Computed values

La3Au3Sb4 in I-43d, temperature: 300, bands: hse06, carriers: electrons, doping: 19 | perturbation theory (r2SCAN) | electronic permittivity, as AMSET was given it 22.7